First-principles data

GaPtCs (Cmme)
functional: r2SCAN+rVV10
total spin moment (SOC included): 0.18 μB per formula unit